First-principles data

## IrPTe (P2₁3, #198)
r2SCAN meta-GGA results
εs: 21

## Cl₄CoLi₂ (P2/m, #10)
r2SCAN+U and HSE06 results
εs: 8

## Li₂O₄SbTl (I4̄2m, #121)
GAM results
εs: 13

## BiAl(BO3)2 (C2)
r2SCAN meta-GGA results
εs: 7

## CaGaO₅Ta (C2/c, #15)
r2SCAN meta-GGA results
εs: 30

## F₆PbZn (R3̄, #148)
r2SCAN meta-GGA results
εs: 7

## MgSSeTeZn₂ (P1, #1)
GGA-PBEsol results
remark: doubtful
εs: 10

## F₆ScY (Fm3̄m, #225)
GGA-PBEsol results
εs: 7